DFT results

Compound  Space group  Case  Theory  Result  expt.
Cs8Fe2O7  P21/c  -  r2SCAN+U  elastic constant (C44) 12.4 GPa; elastic constant (C55) 18.5 GPa; elastic constant (C66) 9.0 GPa; elastic constant (C15) 1.3 GPa; elastic constant (C25) 0.2 GPa; elastic constant (C35) 8.9 GPa  -
(0001)-oriented hexagonal B2V surface  -  terminated by 2 B, with V beneath  r2SCAN  work function 6.52 eV  B2V (P6/mmm): work function = 4.03 eV (298 K)
Cs2F6Pd  P-3m1  at 10 GPa  LDA  theoretical smallest direct gap 2.195 eV  -
Li5NbO5  C2/c  -  r2SCAN  electrons per atom (filled shells, Nb 4d) 2.7; band centre from the valence band top (filled shells, Nb 4d) -3.27 eV; electrons per atom (filled shells, O 2p) 5.1; band centre from the valence band top (filled shells, O 2p) -1.75 eV  -